Calculated properties

With r2SCAN meta-GGA, we obtain for KCoFeO4 (space group I-4) a computed band gap of 0.93 eV.